Computed values

r2SCAN meta-GGA run on MgPd2Ga2 (C2/c) finished: plasma energy ħω_p = 4.64 eV, square root of the mean-square Fermi velocity = 7.42 ×10⁵ m/s, λ × ρ0 = 17.8 ×10⁻¹⁶ Ω m², lowest free-carrier plasma energy = 4.17 eV, Drude plasma energy (maximum over directions) = 5.39 eV, best-axis ρλ = 14.5 ×10⁻¹⁶ Ω m²
r2SCAN meta-GGA run on AlCoV₂ (I4/mmm) finished: plasma energy ħω_p = 2.56 eV, square root of the mean-square Fermi velocity = 2.25 ×10⁵ m/s, λ × ρ0 = 18.2 ×10⁻¹⁶ Ω m², lowest free-carrier plasma energy = 1.95 eV, Drude plasma energy (maximum over directions) = 2.82 eV, best-axis ρλ = 15.4 ×10⁻¹⁶ Ω m²
r2SCAN meta-GGA run on Ge₄Ni₅Sr₂ (C2/m) finished: plasma energy ħω_p = 3.12 eV, square root of the mean-square Fermi velocity = 3.66 ×10⁵ m/s, λ × ρ0 = 20.3 ×10⁻¹⁶ Ω m², lowest free-carrier plasma energy = 1.93 eV, Drude plasma energy (maximum over directions) = 4.15 eV, best-axis ρλ = 12.0 ×10⁻¹⁶ Ω m²
r2SCAN meta-GGA run on Ga₂LaNi₄Y₂ (C2/m) finished: plasma energy ħω_p = 3.20 eV, square root of the mean-square Fermi velocity = 3.24 ×10⁵ m/s, λ × ρ0 = 17.6 ×10⁻¹⁶ Ω m², lowest free-carrier plasma energy = 2.37 eV, Drude plasma energy (maximum over directions) = 4.08 eV, best-axis ρλ = 12.4 ×10⁻¹⁶ Ω m²
r2SCAN meta-GGA run on Cr₃MnTa₂ (R3̄m) finished: plasma energy ħω_p = 2.61 eV, square root of the mean-square Fermi velocity = 2.18 ×10⁵ m/s, λ × ρ0 = 17.7 ×10⁻¹⁶ Ω m², lowest free-carrier plasma energy = 1.91 eV, Drude plasma energy (maximum over directions) = 2.90 eV, best-axis ρλ = 15.2 ×10⁻¹⁶ Ω m²
r2SCAN meta-GGA run on Ga₃LaZn₉ (C2/m) finished: plasma energy ħω_p = 5.29 eV, square root of the mean-square Fermi velocity = 8.70 ×10⁵ m/s, λ × ρ0 = 16.5 ×10⁻¹⁶ Ω m², lowest free-carrier plasma energy = 4.49 eV, Drude plasma energy (maximum over directions) = 6.38 eV, best-axis ρλ = 12.2 ×10⁻¹⁶ Ω m²
r2SCAN meta-GGA run on Ga₂Sr₃Zn₄ (C2/m) finished: plasma energy ħω_p = 3.77 eV, square root of the mean-square Fermi velocity = 4.89 ×10⁵ m/s, λ × ρ0 = 18.3 ×10⁻¹⁶ Ω m², lowest free-carrier plasma energy = 3.07 eV, Drude plasma energy (maximum over directions) = 4.40 eV, best-axis ρλ = 13.8 ×10⁻¹⁶ Ω m²
r2SCAN meta-GGA run on MoPd₄Rh (P2/m) finished: plasma energy ħω_p = 5.05 eV, square root of the mean-square Fermi velocity = 4.03 ×10⁵ m/s, λ × ρ0 = 8.80 ×10⁻¹⁶ Ω m², lowest free-carrier plasma energy = 3.57 eV, Drude plasma energy (maximum over directions) = 6.32 eV, best-axis ρλ = 5.84 ×10⁻¹⁶ Ω m²
r2SCAN meta-GGA run on CuSnTi (P6₃/mmc) finished: plasma energy ħω_p = 2.18 eV, square root of the mean-square Fermi velocity = 2.95 ×10⁵ m/s, λ × ρ0 = 33.5 ×10⁻¹⁶ Ω m², lowest free-carrier plasma energy = 1.50 eV, Drude plasma energy (maximum over directions) = 3.12 eV, best-axis ρλ = 17.6 ×10⁻¹⁶ Ω m²
r2SCAN meta-GGA run on GaNiPdSr (R3m) finished: plasma energy ħω_p = 5.24 eV, square root of the mean-square Fermi velocity = 6.48 ×10⁵ m/s, λ × ρ0 = 12.1 ×10⁻¹⁶ Ω m², lowest free-carrier plasma energy = 2.22 eV, Drude plasma energy (maximum over directions) = 6.22 eV, best-axis ρλ = 8.77 ×10⁻¹⁶ Ω m²
r2SCAN+U run on Ca₂Cl₂Cu₂EuO₄ (I4/mmm) finished: plasma energy ħω_p = 1.53 eV, square root of the mean-square Fermi velocity = 1.24 ×10⁵ m/s, λ × ρ0 = 66.9 ×10⁻¹⁶ Ω m², lowest free-carrier plasma energy = 0.07 eV, Drude plasma energy (maximum over directions) = 1.87 eV, best-axis ρλ = 44.9 ×10⁻¹⁶ Ω m²
r2SCAN meta-GGA run on Co₂IrRhSi₂Ti₂ (P4̄m2) finished: plasma energy ħω_p = 0.25 eV, square root of the mean-square Fermi velocity = 1.22 ×10⁵ m/s, lowest free-carrier plasma energy = 0.24 eV, Drude plasma energy (maximum over directions) = 0.25 eV, current spin polarisation P = 100 %